[r²SCAN] BaGa(BO₃)F₂ (P6₃/m): calculated band gap = 6.02 eV
[r²SCAN] K₂Mo₃O₁₀ (C2/c): highest LO frequency of the IR-active modes = 991 cm-1
[r²SCAN+rVV10 with HSE06 band edges] Pmn21 Cu2CdGeS4(110) on Pnnm RuAs2(010): valence band offset ΔEv (positive if lower in RuAs₂) = -0.0533 eV, conduction band offset ΔEc (positive if lower in RuAs₂) = 0.646 eV
[r²SCAN with HSE06 band edges] ScTiSbO₆ (P-31c), substitutional Mg on the Sc site (Mg_Sc): zero-phonon line for electron capture in charge state 0 = 3.53 eV, relaxation energy for electron capture in charge state 0 = 1.26 eV, mean phonon energy of the q → q − 1 electron-capture transition with q = 0 = 57 meV, Huang–Rhys factor S (lower bound, electron capture, q = 0) = 21.9, classical NMP barrier (e⁻ capture, initial charge state 0) = 1.03 eV, PL peak position for radiative electron capture by the 0 charge state = 2.27 eV
[DD-r²SCANH with spin-orbit coupling] La₂ReO₅ (I4/m): calculated band gap = 2.60 eV
[r²SCAN+rVV10 with HSE06 band edges] InAlAs2 (R3m), interstitial H, in the growth that favours it most: formation energy in the +1 charge state with the Fermi level at the valence band maximum = 1.44 eV, formation energy in the -1 charge state with the Fermi level at the valence band maximum = 2.51 eV
[HISS] ScCu₂O₄ (I4₁/a): net magnetic moment μ = 0.14 Bohr magnetons per atom
[r²SCAN+rVV10 shifted to the HSE06 gap] MnFeSe₂ (P-4m2): static index of refraction (electronic only) = 2.68, clamped-ion dielectric permittivity ε(∞) = 7.19, real refractive index (589 nm) = 3.06, birefringence in the long-wavelength limit = 0.480, optical anisotropy Δn (589 nm) = 0.684, absorption threshold for vertical transitions at α = 1 μm⁻¹ = 1.98 eV